Compound & Space group & Theory & Remark & Result \\
\hline
Al1 S4 Ta1 & P2/m & HSE06 + spin-orbit coupling & - & smallest eigenvalue of the σ/τ tensor at zero doping and 300 K 1.3e-05 ×10¹⁸ per Ω m s; smallest eigenvalue of the σ/τ tensor at zero doping and 600 K 0.011 ×10¹⁸ per Ω m s; smallest eigenvalue of the σ/τ tensor at zero doping and 900 K 0.14 ×10¹⁸ per Ω m s \\
tungsten diselenide & P6$_3$mc & r2SCAN + spin-orbit coupling & The undoped crystal's own electrons and holes change the coefficient by 10 μV/K or more up to 10¹⁸ per cm³ at 900 K, and the second set's often at heavier doping and lower temperature too. Those values hang on the gap, and on giving electrons and holes the same relaxation time. r2SCAN usually makes a gap too narrow. HSE06 gives these bands a gap of 1.46 eV & undoped conductivity σ along lattice vector a divided by scattering time τ at 600 K 0.00020 ×10¹⁸ per Ω m s; undoped conductivity σ along lattice vector a divided by scattering time τ at 900 K 0.015 ×10¹⁸ per Ω m s \\
Ba1 Ge2 Sr3 & Pmc2$_1$ & HSE06 + spin-orbit coupling & - & intrinsic conductivity normalised by the relaxation time τ at room temperature 3.9e-05 ×10¹⁸ per Ω m s; intrinsic conductivity normalised by the relaxation time τ at 600 K 0.020 ×10¹⁸ per Ω m s; intrinsic conductivity normalised by the relaxation time τ at 900 K 0.21 ×10¹⁸ per Ω m s \\
As1 S2 Sb2 & C2/m & HSE06 + spin-orbit coupling & - & intrinsic conductivity normalised by the relaxation time τ at room temperature 1.5e-05 ×10¹⁸ per Ω m s; intrinsic conductivity normalised by the relaxation time τ at 600 K 0.012 ×10¹⁸ per Ω m s; intrinsic conductivity normalised by the relaxation time τ at 900 K 0.14 ×10¹⁸ per Ω m s \\
Au3 Ge1 P7 & P2$_1$/m & r2SCAN + spin-orbit coupling & The undoped crystal's own electrons and holes change the coefficient by 10 μV/K or more up to 10²⁰ per cm³ at 300 K, up to 10²¹ at 600 K and up to 10²¹ at 900 K, and the second set's often at heavier doping and lower temperature too. Those values hang on the overlap, and on giving electrons and holes the same relaxation time. r2SCAN can close a real gap. HSE06 gives these bands no gap & intrinsic conductivity normalised by the relaxation time τ at room temperature 23 ×10¹⁸ per Ω m s; intrinsic conductivity normalised by the relaxation time τ at 600 K 26 ×10¹⁸ per Ω m s; intrinsic conductivity normalised by the relaxation time τ at 900 K 29 ×10¹⁸ per Ω m s \\
AuP & Imma & HSE06 + spin-orbit coupling & - & undoped conductivity σ along lattice vector a divided by scattering time τ at 900 K 0.018 ×10¹⁸ per Ω m s; undoped electrical conductivity over relaxation time along the b axis at 900 K 0.012 ×10¹⁸ per Ω m s; relaxation-time-normalized electrical conductivity of the undoped crystal parallel to the c axis at 900 K 0.0057 ×10¹⁸ per Ω m s \\
Ag2 Ba1 Se4 Si1 & I222 & r2SCAN + spin-orbit coupling & The undoped crystal's own electrons and holes change the coefficient by 10 μV/K or more up to 10¹⁸ per cm³ at 900 K, and the second set's often at heavier doping and lower temperature too. Those values hang on the gap, and on giving electrons and holes the same relaxation time. r2SCAN usually makes a gap too narrow. HSE06 gives these bands a gap of 1.23 eV & undoped conductivity σ along lattice vector a divided by scattering time τ at 600 K 0.0020 ×10¹⁸ per Ω m s; undoped conductivity σ along lattice vector a divided by scattering time τ at 900 K 0.042 ×10¹⁸ per Ω m s; undoped electrical conductivity over relaxation time along the b axis at 600 K 0.0015 ×10¹⁸ per Ω m s; undoped electrical conductivity over relaxation time along the b axis at 900 K 0.032 ×10¹⁸ per Ω m s; relaxation-time-normalized electrical conductivity of the undoped crystal parallel to the c axis at 600 K 0.00093 ×10¹⁸ per Ω m s; relaxation-time-normalized electrical conductivity of the undoped crystal parallel to the c axis at 900 K 0.020 ×10¹⁸ per Ω m s \\
Ba4 O1 Sn2 & P2$_1$/m & r2SCAN + spin-orbit coupling & The undoped crystal's own electrons and holes change the coefficient by 10 μV/K or more up to 10²⁰ per cm³ at 300 K, up to 10²⁰ at 600 K and up to 10²⁰ at 900 K, and the second set's often at heavier doping and lower temperature too. Those values, of which some even have their sign reversed, hang on the overlap, and on giving electrons and holes the same relaxation time. r2SCAN can close a real gap. HSE06 gives these bands no gap & intrinsic conductivity normalised by the relaxation time τ at room temperature 5.2 ×10¹⁸ per Ω m s; intrinsic conductivity normalised by the relaxation time τ at 600 K 9.1 ×10¹⁸ per Ω m s; intrinsic conductivity normalised by the relaxation time τ at 900 K 12 ×10¹⁸ per Ω m s \\
sodium silicide & C2/c & r2SCAN + spin-orbit coupling & - & intrinsic conductivity normalised by the relaxation time τ at 900 K 0.0018 ×10¹⁸ per Ω m s \\
Bi1 La2 O5 & P2$_1$/c & r2SCAN + spin-orbit coupling & The undoped crystal's own electrons and holes change the coefficient by 10 μV/K or more up to 10²⁰ per cm³ at 300 K, up to 10²⁰ at 600 K and up to 10²¹ at 900 K, and the second set's often at heavier doping and lower temperature too. Those values, of which some even have their sign reversed, hang on the gap, and on giving electrons and holes the same relaxation time. r2SCAN usually makes a gap too narrow. HSE06 gives these bands a gap of 0.11 eV & smallest eigenvalue of the σ/τ tensor at zero doping and 300 K 0.25 ×10¹⁸ per Ω m s; smallest eigenvalue of the σ/τ tensor at zero doping and 600 K 0.60 ×10¹⁸ per Ω m s; smallest eigenvalue of the σ/τ tensor at zero doping and 900 K 0.87 ×10¹⁸ per Ω m s \\
Sr2AuSb & Fm-3m & HSE06 + spin-orbit coupling & - & intrinsic conductivity normalised by the relaxation time τ at 600 K 0.017 ×10¹⁸ per Ω m s; intrinsic conductivity normalised by the relaxation time τ at 900 K 0.35 ×10¹⁸ per Ω m s \\
monoclinic RhBi$_2$ & - & r2SCAN + spin-orbit coupling & The undoped crystal's own electrons and holes change the coefficient by 10 μV/K or more up to 10²⁰ per cm³ at 300 K, up to 10²¹ at 600 K and up to 10²¹ at 900 K, and the second set's often at heavier doping and lower temperature too. Those values, of which some even have their sign reversed, hang on the overlap, and on giving electrons and holes the same relaxation time. HSE06 gives these bands no gap & intrinsic electrical conductivity in the most conductive direction divided by the relaxation time at room temperature 25 ×10¹⁸ per Ω m s; intrinsic electrical conductivity in the most conductive direction divided by the relaxation time at 600 K 36 ×10¹⁸ per Ω m s; intrinsic electrical conductivity in the most conductive direction divided by the relaxation time at 900 K 48 ×10¹⁸ per Ω m s; σ$_2$/τ (undoped, 300 K) 21 ×10¹⁸ per Ω m s; σ$_2$/τ (undoped, 600 K) 33 ×10¹⁸ per Ω m s; σ$_2$/τ (undoped, 900 K) 46 ×10¹⁸ per Ω m s \\
F6 Ga1 In3 & Fmmm & r2SCAN + spin-orbit coupling & The undoped crystal's own electrons and holes change the coefficient by 10 μV/K or more up to 10¹⁸ per cm³ at 900 K, and the second set's often at heavier doping and lower temperature too. Those values hang on the gap, and on giving electrons and holes the same relaxation time. r2SCAN usually makes a gap too narrow. HSE06 gives these bands a gap of 1.83 eV & undoped conductivity σ along lattice vector a divided by scattering time τ at 900 K 0.012 ×10¹⁸ per Ω m s; undoped electrical conductivity over relaxation time along the b axis at 900 K 0.0019 ×10¹⁸ per Ω m s; relaxation-time-normalized electrical conductivity of the undoped crystal parallel to the c axis at 900 K 0.0011 ×10¹⁸ per Ω m s \\
Hg2 Mg1 S1 Se2 & Cmc2$_1$ & HSE06 + spin-orbit coupling & - & undoped conductivity σ along lattice vector a divided by scattering time τ at 900 K 0.0030 ×10¹⁸ per Ω m s; undoped electrical conductivity over relaxation time along the b axis at 900 K 0.0029 ×10¹⁸ per Ω m s; relaxation-time-normalized electrical conductivity of the undoped crystal parallel to the c axis at 900 K 0.0029 ×10¹⁸ per Ω m s \\
La2ZrS5 & Pnma & r2SCAN + spin-orbit coupling & - & undoped conductivity σ along lattice vector a divided by scattering time τ at 900 K 0.00044 ×10¹⁸ per Ω m s; undoped electrical conductivity over relaxation time along the b axis at 900 K 0.00083 ×10¹⁸ per Ω m s; relaxation-time-normalized electrical conductivity of the undoped crystal parallel to the c axis at 900 K 0.00075 ×10¹⁸ per Ω m s \\
Ca1 Ga1 Ge1 N1 Sr1 & P2$_1$/m & HSE06 + spin-orbit coupling & - & smallest eigenvalue of the σ/τ tensor at zero doping and 300 K 6.2e-05 ×10¹⁸ per Ω m s; smallest eigenvalue of the σ/τ tensor at zero doping and 600 K 0.019 ×10¹⁸ per Ω m s; smallest eigenvalue of the σ/τ tensor at zero doping and 900 K 0.15 ×10¹⁸ per Ω m s \\